{"formula": "Zn2Hg2S3Te", "sg": "R3m, rhombohedral", "xc": "PET-MAD-S 1.6 (machine-learned potential)", "volume of the unit cell (hexagonal axes, 24 atoms) [Å³]": 599.9}